Formula; Symmetry; Method; avg. distance from Rb to its 2 NNs [angstrom]
K2Rb3AuO2Te; Pmm2, No. 25; DFT-HSE06; 2.833